Simulation summary

Compound & Symmetry & System & experimental value & Method & Remark & Result \\
\hline
Zr3PtAu2Al3 & P-62m & - & - & r2SCAN & - & E_hull 0.0 meV atom⁻¹; crystal binding energy relative to isolated atoms 5.38 eV per atom; N(EF) 0.32 per eV per atom; band-structure Sommerfeld coefficient γ_band 6.84 mJ/(mol K²); density ρ 9.55 g cm⁻³; formation energy per atom including spin-orbit coupling -0.923 eV per atom \\
tetragonal Y₂Pt₄Al₃Ge & #115 & - & - & r2SCAN & - & E_hull 55 meV atom⁻¹; crystal binding energy relative to isolated atoms 5.71 eV per atom; N(EF) 0.33 per eV per atom; band-structure Sommerfeld coefficient γ_band 7.7 mJ/(mol K²); density ρ 10.18 g cm⁻³; formation energy per atom including spin-orbit coupling -1.138 eV per atom \\
cubic Ba₂Sr₆IrPd & #225 & - & - & r2SCAN & - & E_hull 58 meV atom⁻¹; crystal binding energy relative to isolated atoms 2.80 eV per atom; N(EF) 0.66 per eV per atom; band-structure Sommerfeld coefficient γ_band 15.4 mJ/(mol K²); density ρ 4.02 g cm⁻³; formation energy per atom including spin-orbit coupling -0.183 eV per atom \\
tetragonal BaSrCu₄O₄ & #119 & - & - & PET-OMAD-S (machine-learned potential) & - & mean linear thermal expansivity at room temperature 17.38 ×10⁻⁶ K⁻¹; linear thermal expansion coefficient perpendicular to the c axis at room temperature 57.51 ×10⁻⁶ K⁻¹; CTE ∥ c at room temperature -62.88 ×10⁻⁶ K⁻¹; macroscopic Grüneisen parameter at room temperature 1.592; Cp at room temperature 219.5 J/(mol K); entropy at 298.15 K 319.1 J/(mol K) \\
niobium tin carbide MAX phase & #194 & - & Sommerfeld coefficient 5.72 mJ/(mol K²) (MAX phase, low-temperature heat capacity) & r2SCAN & - & superconducting gap parameter Δ 0.17 meV; superconducting gap spread 55 %; London penetration length 43 nm; coherence length ξ 570 nm; renormalized Sommerfeld coefficient γ0(1 + λep) 5.5 mJ/(K² mol of formula units); DOS at EF summed over both spin channels 0.40 per eV per atom \\
orthorhombic Pd₅In₃ & #55 & - & - & r2SCAN & - & E_hull 0.0 meV atom⁻¹; crystal binding energy relative to isolated atoms 4.04 eV per atom; N(EF) 0.41 per eV per atom; band-structure Sommerfeld coefficient γ_band 7.68 mJ/(mol K²); density ρ 10.88 g cm⁻³ \\
LaIr6Ge3Si & P-6m2 & - & - & r2SCAN & - & E_hull 0.0 meV atom⁻¹; crystal binding energy relative to isolated atoms 6.39 eV per atom; N(EF) 0.33 per eV per atom; band-structure Sommerfeld coefficient γ_band 8.6 mJ/(mol K²); density ρ 14.78 g cm⁻³; formation energy per atom including spin-orbit coupling -0.640 eV per atom \\
VSnS4 & Imma & (110) surface, 4.9 Å film & - & PBEsol+DMFT & - & Sommerfeld coefficient γ 4.674 mJ/(mol K²) \\
trigonal Ba₃AgSb₂O₉ & #164 & - & - & r2SCAN & - & E_hull 24 meV atom⁻¹; crystal binding energy relative to isolated atoms 4.72 eV per atom; N(EF) 0.08 per eV per atom; band-structure Sommerfeld coefficient γ_band 2.9 mJ/(mol K²); density ρ 6.98 g cm⁻³; formation energy per atom including spin-orbit coupling -2.076 eV per atom \\
monoclinic CuAgAu₄ & #12 & - & - & r2SCAN & - & E_hull 29 meV atom⁻¹; crystal binding energy relative to isolated atoms 3.44 eV per atom; N(EF) 0.26 per eV per atom; band-structure Sommerfeld coefficient γ_band 3.66 mJ/(mol K²); density ρ 16.02 g cm⁻³; formation energy per atom including spin-orbit coupling -0.032 eV per atom \\
Li2PtGa2 & R-3m & - & - & r2SCAN & - & E_hull 0.0 meV atom⁻¹; crystal binding energy relative to isolated atoms 3.57 eV per atom; N(EF) 0.24 per eV per atom; band-structure Sommerfeld coefficient γ_band 2.90 mJ/(mol K²); density ρ 8.23 g cm⁻³; formation energy per atom including spin-orbit coupling -0.662 eV per atom \\
hexagonal BaCo₂Ge & #194 & at 3 GPa & - & PBEsol+DMFT & - & Sommerfeld coefficient γ 17.848 mJ/(mol K²) \\
rhombohedral La₂Co₃Ni & #166 & - & - & PBEsol+DMFT & - & Sommerfeld coefficient γ 30.684 mJ/(mol K²) \\
Ca2Co2SiN & Immm & - & - & PBEsol+DMFT & - & Sommerfeld coefficient γ 11.346 mJ/(mol K²) \\
orthorhombic Co₅Ge & #65 & - & - & r2SCAN & - & entropy of lattice vibrations at 50 K 9.6 J/(mol K); entropy of lattice vibrations at 100 K 46.8 J/(mol K); entropy of lattice vibrations at 200 K 121.2 J/(mol K); entropy of lattice vibrations at 298 K 174.0 J/(mol K); entropy of lattice vibrations at 600 K 274.8 J/(mol K); entropy of lattice vibrations at 1000 K 350.4 J/(mol K) \\
monoclinic Ca₈Rh₂In & #5 & - & - & r2SCAN & - & E_hull 71 meV atom⁻¹; crystal binding energy relative to isolated atoms 3.01 eV per atom; N(EF) 0.66 per eV per atom; band-structure Sommerfeld coefficient γ_band 17.1 mJ/(mol K²); density ρ 3.03 g cm⁻³ \\
tetragonal HgBeSe₂ & #122 & - & - & r2SCAN & - & heat capacity at constant volume (50 K) 34.8 J/(mol K); heat capacity at constant volume (100 K) 58.8 J/(mol K); heat capacity at constant volume (200 K) 80.4 J/(mol K); heat capacity at constant volume (298 K) 89.2 J/(mol K); heat capacity at constant volume (600 K) 96.8 J/(mol K); heat capacity at constant volume (1000 K) 98.8 J/(mol K) \\
amorphous Hf51Zr29Lu12Si8 oxynitride with 29% N & - & - & - & r2SCAN+rVV10 & a learned potential made the glass & vibrational entropy at 300 K 2.42 k_B per atom; zero-point energy 69.5 meV atom⁻¹ \\
HfPd9Al2 & P4/mmm & - & - & r2SCAN & - & E_hull 23 meV atom⁻¹; crystal binding energy relative to isolated atoms 4.92 eV per atom; N(EF) 0.54 per eV per atom; band-structure Sommerfeld coefficient γ_band 15.1 mJ/(mol K²); density ρ 11.01 g cm⁻³; formation energy per atom including spin-orbit coupling -0.709 eV per atom \\
hexagonal Fe₃InGe₂ & #191 & - & - & r2SCAN, harmonic, at constant volume & - & r2SCAN harmonic phonon heat capacity at 298 K 139.2 J/(mol K) \\
RhNiIn2 & Fm-3m & - & - & PBEsol+DMFT & - & Sommerfeld coefficient γ 6.588 mJ/(mol K²) \\
orthorhombic La₂Rh₄In₃ & #64 & - & - & r2SCAN & - & E_hull 0.0 meV atom⁻¹; crystal binding energy relative to isolated atoms 4.83 eV per atom; N(EF) 0.42 per eV per atom; band-structure Sommerfeld coefficient γ_band 8.91 mJ/(mol K²); density ρ 9.26 g cm⁻³ \\
HoVO4 & I41/a & - & - & r2SCAN, harmonic, at constant volume & - & r2SCAN harmonic phonon heat capacity at 298 K 110.4 J/(mol K) \\
tetragonal BaMgIrZn₂ & #123 & - & - & r2SCAN & - & E_hull 32 meV atom⁻¹; crystal binding energy relative to isolated atoms 3.10 eV per atom; N(EF) 0.53 per eV per atom; band-structure Sommerfeld coefficient γ_band 6.30 mJ/(mol K²); density ρ 6.67 g cm⁻³; formation energy per atom including spin-orbit coupling -0.328 eV per atom \\